Within HSE06, hexagonal tungstic oxide (No. 191) (+1% biaxial strain in the (11-20) plane) is found to have a relative change in the (11$\bar{2}$0) interplanar spacing of -0.318 %.